{"formula": "film of NiSb2(010) on Dy2O3(110)", "xc": "r²SCAN+rVV10", "closest atomic contact across the interface [Å]": 2.05, "interface dipole (ID) [eV]": 2.26}
{"formula": "radium strontium sulfide Ra2SrS3", "sg": "P-3m1", "xc": "r²SCAN+rVV10", "volume per atom [Å3/atom]": 32.7}
{"formula": "Hg3Te2IBr", "sg": "C2/m", "xc": "r²SCAN+rVV10", "elastic stiffness C46 [GPa]": 0.3}
{"formula": "TaRhPd6", "sg": "I4/mmm", "xc": "r²SCAN", "main component Vzz of the EFG tensor at Ta [×10²¹ V/m²]": -2.20, "Ta quadrupolar asymmetry parameter ηQ": 0.00, "Ta NQCC (absolute value) [MHz]": 169, "highest zero-field quadrupole resonance frequency of the Ta nuclei [MHz]": 36.1, "main component Vzz of the EFG tensor at Rh [×10²¹ V/m²]": -3.90, "Rh quadrupolar asymmetry parameter ηQ": 0.00}
{"formula": "HfAuCuZn intermetallic", "sg": "F-43m", "case": "(110) surface, 4.5-Å-thick slab", "xc": "PET-OMat-S (machine-learned potential)", "surface formation energy [J m⁻²]": 1.26}
{"formula": "Sb3Te2S2", "sg": "C2/m", "xc": "G0W0@r²SCAN", "G0W0 electron lifetime at 2 eV [fs]": 6.0, "inelastic mean free path of electrons at 2 eV from one-shot GW [nm]": 3.6, "inelastic mean free path of electrons at 5 eV from one-shot GW [nm]": 1.5, "G0W0 quasiparticle lifetime of holes 2 eV below the Fermi level [fs]": 13.0, "G0W0 hole inelastic mean free path at 2 eV [nm]": 5.3}
{"formula": "Hg3Zn2SeTe4(010) surface", "sg": "Imm2", "case": "6.6-Å-thick slab", "xc": "HSE", "mean nearest-neighbor separation [Å]": 2.661, "geometric slab thickness excluding atomic radii [Å]": 4.997, "shortest interatomic distance [Å]": 2.499}
{"formula": "barium calcium carbonate", "sg": "P2_1/m", "case": "at 300 kelvin", "xc": "r²SCAN", "ω at 50% κph accumulation (100 nm grains) [cm⁻¹]": 52, "ω at 90% κph accumulation (100 nm grains) [cm⁻¹]": 226}
{"formula": "titanium nickel phosphide TiNi2P2", "sg": "P-3m1", "xc": "r²SCAN", "L*": 77, "a* (CIELAB colour)": 0.00, "CIE 1976 b* coordinate": 2, "chroma in the CIE L*a*b* colour space": 2}
{"formula": "rubidium gold silicide Rb3AuSi4", "sg": "Pmmn", "xc": "r²SCAN", "mean Rb on-site force constant [N/m]": 24, "mean Au on-site force constant [N/m]": 98, "mean Si on-site force constant [N/m]": 132}
{"formula": "ordered PaTe0.5S0.5", "sg": "R-3m", "xc": "r²SCAN", "shortest Pa–S distance [Å]": 2.72, "shortest Pa–Te distance [Å]": 3.15}
{"formula": "MgTiPt intermetallic", "sg": "P-3m1", "xc": "r²SCAN", "electronic density of states N(EF) with SO coupling [per eV per atom]": 0.56, "cohesive energy with SOC [eV per atom]": 4.58}
{"formula": "α-calcium fluoride", "xc": "PBE+D3", "formation energy per atom [eV per atom]": -3.99, "experiment": "formation enthalpy -1228 kJ/mol (fluorite, 298.15 K)"}
{"formula": "mercury zirconium selenide HgZrSe2", "sg": "R-3m", "xc": "r²SCAN+rVV10", "main component Vzz of the EFG tensor at Zr [×10²¹ V/m²]": -2.55, "Zr quadrupolar asymmetry parameter ηQ": 0.00, "Zr NQCC (absolute value) [MHz]": 10.9, "highest zero-field quadrupole resonance frequency of the Zr nuclei [MHz]": 3.26, "main component Vzz of the EFG tensor at Se [×10²¹ V/m²]": 2.10, "Se quadrupolar asymmetry parameter ηQ": 0.00}
{"formula": "RuPdInGa", "sg": "Pmmm", "xc": "HSE", "DOS near EF (about ±0.2 eV) [states/eV per atom]": 0.288, "average Fermi velocity [10⁵ m/s]": 6.418}
{"formula": "calcium titanium tantalum nitride Ca3TiTa3N8", "sg": "R-3m", "xc": "r²SCAN", "main component Vzz of the EFG tensor at Ca [×10²¹ V/m²]": -3.51, "Ca quadrupolar asymmetry parameter ηQ": 0.18, "Ca NQCC (absolute value) [MHz]": 3.46, "highest zero-field quadrupole resonance frequency of the Ca nuclei [MHz]": 0.739, "main component Vzz of the EFG tensor at Ti [×10²¹ V/m²]": -0.02, "main component Vzz of the EFG tensor at Ta [×10²¹ V/m²]": 11.4}
{"formula": "niobium manganese boride Nb2MnB2", "sg": "P4/mbm", "xc": "r²SCAN", "formation energy per atom [eV per atom]": -0.64}
{"formula": "ScRhZn11 intermetallic", "sg": "C2/m", "xc": "r²SCAN", "N_3d(EF) of Sc in states/(eV·Sc atom)": 1.18, "N_4d(EF) of Rh in states/(eV·Rh atom)": 0.51, "N_3d(EF) of Zn in states/(eV·Zn atom)": 0.008}
{"formula": "La2CuGaSe5", "sg": "Cmc21", "case": "Ga on La's site, site 4a at 0 0.12 0", "xc": "r²SCAN+rVV10 with HSE06 band edges", "remark": "further charges may be stable", "number of unpaired electrons in the 0 charge state": 0.00, "number of unpaired electrons in the -1 charge state": 1, "number of unpaired electrons in the -2 charge state": 0.00}
{"formula": "BaAs2O4", "sg": "R-3m", "xc": "HSE06+D3", "computed min. direct gap [eV]": 3.887}
{"formula": "Hf2ZnGa3 intermetallic", "sg": "Cmmm", "xc": "r²SCAN", "Zn NQCC (absolute value) [MHz]": 13.5, "highest zero-field quadrupole resonance frequency of the Zn nuclei [MHz]": 4.03}
{"formula": "CePt2B", "sg": "P6222", "case": "(10-10) surface, ending in half a plane of Pt over Pt", "xc": "r²SCAN", "vacuum work function [eV]": 3.92}
{"formula": "palladium scandium sulfide Pd3ScS4", "sg": "Pm-3n", "xc": "HSE", "computed E_gap [eV]": 0.00}
{"formula": "YMgZn2Ga2 intermetallic", "sg": "P-3m1", "xc": "r²SCAN", "elastic stiffness C11 [GPa]": 184, "elastic stiffness C12 [GPa]": 37.4, "elastic stiffness C13 [GPa]": 33.7, "elastic stiffness C33 [GPa]": 111, "elastic stiffness C44 [GPa]": 37.2, "elastic stiffness C14 [GPa]": 4.8}